DFT results

Formula & Space group & System & Theory & Remark & Average lattice thermal conductivity at 300 K from the Boltzmann transport equation (HSE06) [W/m·K] & Phonon thermal conductivity κph in the direction where it is lowest, from the Boltzmann equation with HSE06 at 300 K [W/m·K] & max-to-min anisotropy ratio of the phonon thermal conductivity at 300 K from HSE06 BTE calculations \\
\hline
CdIn4As4Se & R3m & temperature: 300 & Boltzmann equation in the hybrid HSE06 & k-mesh untested & 10.93 & 8.95 & 1.33 \\